At the r²SCAN level, La2Co2SnGeC (space group Cm) shows a N(EF) with SOC of 0.56 per eV per atom.

According to r²SCAN, TiTa4Se8 (space group P6_3/mmc) has a N(EF) with SOC of 0.34 per eV per atom.

At the r²SCAN level, Ac2AgIrO8 (space group P-1) shows a N(EF) with SOC of 0.10 per eV per atom.

At the r²SCAN level, Hf4PN3 (space group P6_3/mmc) shows a N(EF) with SOC of 0.17 per eV per atom and a SOC-corrected cohesive energy of 6.93 eV/atom.

According to r²SCAN+rVV10, Cs2Pu2Cl7 (space group Cmmm) has a N(EF) with SOC of 0.83 per eV per atom.

At the r²SCAN+rVV10 level, BiIn3Te6 (space group P2_1/m) shows a N(EF) with SOC of 0.02 per eV per atom.

According to r²SCAN, AuSbAs (space group P2_13) has a N(EF) with SOC of 0.47 per eV per atom.

According to r²SCAN+rVV10, Tl2CaCuCl6 (space group P4/mmm) has a N(EF) with SOC of 0.08 per eV per atom.

According to r²SCAN+rVV10, Ba4IrAuI2 (space group P2/m) has a N(EF) with SOC of 0.73 per eV per atom.

According to r²SCAN, Sc4AgAu2Zn (space group R-3m) has a N(EF) with SOC of 0.61 per eV per atom.

At the r²SCAN level, Ag8Au4Ge (space group Pm) shows a N(EF) with SOC of 0.27 per eV per atom.

At the r²SCAN level, Mn3Pt (space group P6_3/mmc) shows a N(EF) with SOC of 0.49 per eV per atom and a SOC-corrected cohesive energy of 4.16 eV/atom.